First-principles data

crystal, space group, functional, result
ScY2AlO6, P-6m2, MACE-MPA-0+D3(BJ) (machine-learned potential), unit cell volume 127.4 Å³; number of formula units Z 1
C15 Cr2Ti, -, HSE, unit cell volume (24 atoms) 311.3 Å³
V4Mn3GdO12, Im-3, r²SCAN+rVV10, unit cell volume (Z = 2) 405.2 Å³
GePN3, P2_1, HSE, unit cell volume 119.7 Å³; number of atoms in the cell 10
Ti2TaC, P63/mmc, PET-MAD-S 1.6 (machine-learned potential), unit cell volume (8 atoms) 114.7 Å³; volume per atom 14.33 Å³
Al2InAs2Sb, Pm, GGA-PBEsol, unit cell volume 316.0 Å³; number of atoms in the cell 12; volume per atom 26.34 Å³
InCu3, Pm-3m, SG4, unit cell volume (Z = 1) 54.70 Å³; volume per atom 13.67 Å³
Sc3Ag2CsSe6, C2/m, r²SCAN+rVV10, unit cell volume 615.8 Å³; number of formula units Z 2
Al4Ru5ReTi2, P-3m1, r²SCAN, unit cell volume 165.4 Å³; number of formula units Z 1
PdGe4, P3_121, r²SCAN, unit cell volume 273.1 Å³; number of atoms in the cell 15
Co15Zn8LuS32, R-3m, r²SCAN, "unit cell volume (hexagonal axes, Z = 3) 2701 Å³"
Ti3LaSi4, Pm, MACE-MPA-0 (machine-learned potential), unit cell volume 141.3 Å³; number of formula units Z 1
Hg3Zn2Se5, R3m, Stillinger-Weber (force field), unit cell volume (hexagonal axes) 774.4 Å³; number of atoms in the cell 30; volume per atom 25.81 Å³
Pd3Mg, Pmmn, r²SCAN, unit cell volume 122.2 Å³; number of formula units Z 2
Zr2TiHfO8, Immm, GGA-PBE, unit cell volume 297.8 Å³; number of formula units Z 2
ordered Mo0.25W0.75S2, Pmm2, PBE+D3(BJ), unit cell volume 208.5 Å³; number of atoms in the cell 12
VReO4, C2/m, r²SCAN, unit cell volume (Z = 4) 247.4 Å³
Al7Ni, P-6m2, PET-OMat-S (machine-learned potential), unit cell volume 123.7 Å³; number of atoms in the cell 8; volume per atom 15.46 Å³
Mo2WNbS8, Pmm2, rev-vdW-DF2, unit cell volume (12 atoms) 217.5 Å³
PbIn2Br2I2, C2/m, PET-MAD-S 1.6 (machine-learned potential), unit cell volume 546.0 Å³; number of atoms in the cell 14
Au4Zn3Ca, P4/mmm, PET-MAD-S 1.6 (machine-learned potential), unit cell volume 140.8 Å³; number of formula units Z 1
ordered Ba0.5Sr0.5Ga2, F-43m, MS-PBEl, unit cell volume (24 atoms) 572.6 Å³
Al2PbO4, Ama2, r²SCAN, unit cell volume 394.8 Å³; number of formula units Z 4; volume per atom 14.10 Å³
PbSrCs2Cl6, Fm-3m, PET-MAD-S 1.6+D3(BJ) (machine-learned potential), unit cell volume (Z = 4) 1439 Å³; volume per atom 35.98 Å³
Pt3Mo, P6_3/mmc, MS-B86bl, unit cell volume 119.9 Å³; number of atoms in the cell 8
Rh4LaCaGe4, P4/mmm, r²SCAN, unit cell volume 182.7 Å³; number of atoms in the cell 10
Zr3N4, Fd-3m, PET-OMat-S (machine-learned potential), unit cell volume 768.7 Å³; number of formula units Z 8
AlAg, Fd-3m, PET-OMat-S (machine-learned potential), unit cell volume 277.4 Å³; number of formula units Z 8
SnHgPb3Te5, R3m, SG4, "unit cell volume (hexagonal axes, Z = 3) 937.7 Å³"
ZnNa2S2, P2_1/c, r²SCAN, unit cell volume (20 atoms) 422.0 Å³
Mo3V, Fm-3m, DFT-LDA, unit cell volume (Z = 4) 231.4 Å³
TiNb3CN3, P4mm, GGA-PBEsol, unit cell volume 82.96 Å³; number of atoms in the cell 8